First-principles data

## monoclinic MgPSe2Br [C2/m, no. 12]
PBEsol results
wavenumber of the lowest-lying optical phonon at the Brillouin zone centre (negative if imaginary): 38.34 cm⁻¹

## monoclinic Ba2Sn3S8 [C2/m, no. 12]
r2SCAN+rVV10 results
dE_g/dP: 53.0 meV/GPa
calculated volume deformation potential of the band gap aV: -2.61 eV
calculated volume deformation potential of the minimum direct band gap: -0.10 eV
B: 49.3 GPa

## monoclinic CaAl2SiO6 [Cc, no. 9]
r2SCAN results
remark: signs depend on the cell's orientation
electronic term of the EO tensor element r11: -0.30 pm/V
electronic term of the EO tensor element r13: -0.19 pm/V
electronic term of the EO tensor element r51: -0.18 pm/V
electronic term of the EO tensor element r62: 0.07 pm/V
electronic term of the EO tensor element r23: 0.07 pm/V
electronic term of the EO tensor element r31: 0.04 pm/V

## MgAg4Sb2 [R-3m]
r2SCAN results
calculated E_gap: 0.00 eV